orthorhombic CaNi2Zn10 (Fmmm)
functional: DFT-r2SCAN
bulk elastic modulus: 94 GPa

rhombohedral Ta3Ti3Ir2 (R32)
functional: DFT-HSE06
formation energy from the elements: -0.64 eV per atom

monoclinic Ni2IrTe6 (C2/m)
functional: r²SCAN+rVV10
elastic stiffness constant C11: 150 GPa
elastic stiffness constant C12: 49.0 GPa
elastic stiffness constant C13: 32.5 GPa
elastic stiffness constant C22: 145 GPa
elastic stiffness constant C23: 25.1 GPa
elastic stiffness constant C33: 56.0 GPa

orthorhombic HgZn3Se4 (Pmn21)
functional: r²SCAN and r²SCAN+rVV10
remark: signs depend on the cell's orientation
ionic contribution to the Pockels coefficient r33: -1.43 pm/V
ionic contribution to the Pockels coefficient r13: 1.02 pm/V
ionic contribution to the Pockels coefficient r51: 0.81 pm/V
ionic contribution to the Pockels coefficient r23: 0.76 pm/V
ionic contribution to the Pockels coefficient r42: 0.71 pm/V

CsBi2Br7 (P-1)
functional: r²SCAN+rVV10
formation energy from the elements: -1.10 eV per atom

orthorhombic Mg2La3AlO8 (Amm2)
functional: DFT-r2SCAN
volume per atom: 12.9 A^3/atom

HfRhAu (P4/nmm)
functional: DFT-r2SCAN
DOS at the Fermi level: 0.51 per eV per atom

rhombohedral ZnCo2O4 (R3m)
functional: DFT-r2SCAN
remark: the magnetic order is undecided
maximum magnetic moment on an individual atom: 2.60 μB
saturation magnetization: 0.35 T
min(E_non-FM) − EFM: -1 meV per magnetic atom